r²SCAN gives VCrFe10Pd4 [Cmmm] (remark: doubtful; another spin order may be lower) a magnetic moment of 21.95 μB per formula unit.
r²SCAN gives Mn7PdN2 [P4/mmm] (remark: not the ground state; doubtful: the cells may be in different spin or electronic states, so their differences needn't come from the stated change) a total spin moment of 19.93 μB per formula unit.